First-principles data

r²SCAN predicts that Ba6Y6CoPd24Zn8 (space group Pm-3m) has a cell volume per atom of 20.0 Å³/atom. r2SCAN+rVV10 gives IrY₄TeSe₂ (space group No. 10) a cell volume per atom of 25.6 Å³/atom. HSE gives In₂Au₂MgSr (space group No. 164) a cell volume per atom of 24.5 Å³/atom. r²SCAN gives WNb₆Ta (space group No. 123) a cell volume per atom of 17.7 Å³/atom.